Calculated properties

| Crystal | Symmetry | Theory | Result |
|---|---|---|---|
| BeZnHg3Te5 | P1 | SevenNet-l3i5 (machine-learned potential) | volume of the conventional unit cell (10 atoms) 321.9 Å³ |
| WSb2O6 | #31 | r2SCAN | unit cell volume 258.7 Å³; number of atoms in the cell 18 |
| MgMn2Se3 | P63/mcm | r2SCAN | cell volume V 241.3 Å³; number of atoms in the cell 12; volume per atom 20.11 Å³ |
| simple cubic Sb | - | vdW-DF-cx | unit cell volume (1 atom) 30.02 Å³ |
| YCo2Zn | #160 | PBEsol | volume of the conventional unit cell (hexagonal axes, Z = 3) 196.1 Å³; volume per atom 16.34 Å³ |
| BiGa2N3 | #44 | PBEsol | unit cell volume 166.0 Å³; number of formula units Z 2; volume per atom 13.83 Å³ |
| Y3InN | Pm-3m | r2SCAN | volume of the unit cell 111.2 Å³; number of formula units Z 1; volume per atom 22.25 Å³ |
| ScAlO3 | #148 | r2SCAN | volume of the conventional unit cell (hexagonal axes) 300.9 Å³; number of atoms in the cell 30 |
| tetragonal BiOBr | - | HSEsol | volume of the conventional unit cell (Z = 2) 126.1 Å³; volume per atom 21.02 Å³ |
| V2CP2 | #12 | LDA | unit cell volume 110.8 Å³; number of atoms in the cell 10 |
| CdMg3O4 | P3m1 | PBEsol | volume of the conventional unit cell 103.4 Å³; number of formula units Z 1 |
| NaTl2Bi | Fm-3m | PBEsol | volume of the conventional unit cell 469.6 Å³; number of formula units Z 4 |
| siderite (FeCO3) | R-3c | CHGNet 0.3.0 (machine-learned potential) | cell volume V (hexagonal axes, 30 atoms) 305.7 Å³; volume per atom 10.19 Å³ |
| Ti2SbP2 | #194 | rev-vdW-DF2 | unit cell volume (Z = 2) 196.1 Å³; volume per atom 19.61 Å³ |
| AlAs | #119 | PBEsol | unit cell volume 91.68 Å³; number of atoms in the cell 4 |
| V6BC3 | Amm2 | PBEsol | unit-cell volume 182.0 Å³; number of atoms in the cell 20 |
| LaCePt8In2 | #115 | MACE-MPA-0 (machine-learned potential) | cell volume V (Z = 1) 229.2 Å³ |
| CoNi | #227 | MACE-MPA-0 (machine-learned potential) | volume of the conventional unit cell (32 atoms) 350.5 Å³; volume per atom 10.95 Å³ |
| MgPdTe | #216 | PBEsol | unit cell volume 254.7 Å³; number of atoms in the cell 12 |
| ScAlN2 | Pmmn | PET-OMAD-S (machine-learned potential) | unit-cell volume 78.29 Å³; number of formula units Z 2 |
| Zr2NiC2 | #139 | r2SCAN | conventional cell volume 130.5 Å³; number of formula units Z 2; volume per atom 13.05 Å³ |
| Zr3Cu5 | #139 | r2SCAN | cell volume (Z = 2) 252.8 Å³ |
| Zr2MnFe | #123 | r2SCAN | cell volume (Z = 1) 70.96 Å³; volume per atom 17.74 Å³ |
| Rh2Cu2Zn | #166 | r2SCAN+rVV10 | unit cell volume (hexagonal axes, Z = 3) 191.4 Å³ |